Simulation summary

[r²SCAN] SrIrSb (I41md): cell volume V = 317.6 Å³, number of formula units Z = 4
[HSE06] W2Pt3 (I4/mmm): cell volume V (10 atoms) = 151.7 Å³
[SCAN+rVV10] CaAg2S2 (P-3m1): cell volume V (5 atoms) = 102.1 Å³, volume per atom = 20.42 Å³
[r²SCAN] CaAg2Se2 (P-3m1): cell volume V = 116.0 Å³, number of formula units Z = 1, volume per atom = 23.19 Å³